Calculations on AgZn2Ga3 (Fddd, #70) with r²SCAN yield a resistivity times mean free path along worst axis of 16.2 ×10⁻¹⁶ Ω m². With r²SCAN, we obtain for Sc3Hf4NbN8 (R-3m) a resistivity times mean free path along worst axis of 13.6 ×10⁻¹⁶ Ω m². Calculations on SrFeNiAs2 (I-4m2, #119) with r²SCAN yield a resistivity times mean free path along worst axis of 67.6 ×10⁻¹⁶ Ω m². With r²SCAN, we obtain for Ca2IrAgC (P4/mmm, #123) a resistivity times mean free path along worst axis of 53.1 ×10⁻¹⁶ Ω m².